compound  space group  system  functional  strain normal to the (11-20) plane [%]
33R-silicon carbide  R3m  (11-20) plane strained biaxially by +0.5%  PBEsol  -0.169
lead telluride (PbTe)  P63/mmc  (11-20) plane strained biaxially by +2.4%  r2SCAN  -2.349